Computed values

Task: estimate the GGA-PBEsol result for a V_Nb^0 center (14-fold site) in PdNb3Ti4 [Pmmm, No. 47] (32-atom cell).
Answer: average DOS within approximately ±0.4 eV of the Fermi level 1.392 states/eV per atom

Q: What does DFT-LDA give for a P_O center (site 1 of 2) in Cu4O3 [I4_1/amd, No. 141] (1 in 12)?
A: The average DOS within approximately ±0.4 eV of the Fermi level is 0.393 states/eV per atom, the total magnetic moment per cell is 0.000 Bohr magnetons and the largest on-site spin moment is 0.000 Bohr magnetons.